Simulation summary

Cd2 Mg2 S1 Te3 (space group P3m1, No. 156) by vdW-DF3-opt1 -> unit cell volume (8 atoms) 247.9 Å³, volume per atom 30.99 Å³
Ta-Mo compound TaMo$_6$ (space group Fmmm, No. 69) by PBEsol -> unit cell volume (Z = 4) 437.2 Å³
Al7P5As2 (space group R3m) by PBEsol -> unit-cell volume (hexagonal axes) 888.1 Å³, number of formula units Z 3
lead titanium niobium oxide Pb$_2$TiNbO$_6$ (space group P4/mmm, No. 123) by MACE-MPA-0 (machine-learned potential) -> cell volume V 132.9 Å³, number of formula units Z 1
MnFe2Ni3 (space group P4/mmm) by PET-OMat-S (machine-learned potential) -> cell volume V 67.86 Å³, number of atoms in the cell 6
Hf1 O6 Si1 Zr1 (space group P3m1, No. 156) by PBE -> cell volume (Z = 1) 90.97 Å³, volume per atom 10.11 Å³
CoNi3Si4 (space group Pm) by GFN1-xTB (tight binding) -> unit cell volume 106.4 Å³, number of atoms in the cell 8
barium indium oxide Ba$_3$In$_4$O$_9$ (space group R3, No. 146) by MACE-MPA-0+D3(BJ) (machine-learned potential) -> volume of the conventional unit cell (hexagonal axes, 48 atoms) 756.3 Å³
B2 Ba1 O8 Si2 (space group Pnma, No. 62) by r2SCAN -> unit cell volume (52 atoms) 606.8 Å³
Si (space group Ia-3) by spline MEAM (force field) -> unit cell volume 272.5 Å³, number of atoms in the cell 16, volume per atom 17.03 Å³
Rh2AsSb (space group P21/c) by r2SCAN -> conventional cell volume (16 atoms) 274.3 Å³
Zr-Al-Sn compound Zr$_4$AlSn (space group I422, No. 97) by r2SCAN -> unit-cell volume (Z = 2) 263.4 Å³, volume per atom 21.95 Å³
Au2AlGaS4 (space group I-4) by PBEsol -> unit cell volume 329.1 Å³, number of formula units Z 2
calcium cobalt rhodium oxide Ca$_3$CoRhO$_6$ (space group C2/c, No. 15) by r2SCAN+U -> cell volume V 522.3 Å³, number of formula units Z 4
In2 S1 Se1 (space group P$\bar{6}$m2, No. 187) by PBE+D3 -> cell volume V 227.6 Å³, number of formula units Z 2, volume per atom 28.45 Å³
Ta-Ni compound Ta$_3$Ni$_2$ (space group I4/mmm, No. 139) by r2SCAN -> volume of the conventional unit cell (Z = 2) 150.5 Å³
PtNi3Zn4 (space group R3) by PET-OMat-S (machine-learned potential) -> unit cell volume (hexagonal axes, Z = 3) 316.6 Å³
calcium arsenide CaAs$_4$ (space group P2$_1$/c, No. 14) by r2SCAN -> volume of the conventional unit cell 272.9 Å³, number of formula units Z 2, volume per atom 27.29 Å³
Ga4 S3 Se1 (space group P6$_3$/mmc, No. 194) by HSE06 -> unit cell volume 808.0 Å³, number of formula units Z 4, volume per atom 25.25 Å³
F1 N16 Si8 W4 (space group P6$_3$mc, No. 186) by r2SCAN -> unit cell volume (Z = 2) 683.8 Å³
Hg1 Mg3 S3 Se1 (space group Cm, No. 8) by vdW-DF3-opt1 -> volume of the conventional unit cell 385.5 Å³, number of atoms in the cell 16
Zr-Fe-Rh compound Zr$_3$FeRh$_2$ (space group P4/mmm, No. 123) by r2SCAN -> unit cell volume (6 atoms) 103.8 Å³
magnesium scandium telluride Mg$_2$Sc$_2$Te$_5$ (space group C2/m, No. 12) by r2SCAN -> cell volume (72 atoms) 2064 Å³
tantalum vanadium nitride Ta$_2$V$_4$N$_3$ (space group C2/m, No. 12) by HSE06 -> volume of the conventional unit cell (18 atoms) 201.3 Å³